Calculated properties

fibrous red phosphorus; r2SCAN and r2SCAN+rVV10; electronic permittivity: 7.86; ionic permittivity: 0.21; refractive index: 2.80; birefringence: 0.701; reflectance below the gap: 0.225; electronic polarisability: 3.69 Å³ per formula unit [experimental value: P (black phosphorus, Cmce): size of the birefringence 0.245 (at 520 nm); P (white, I-43m): refractive index 2.093 (at 657 nm)]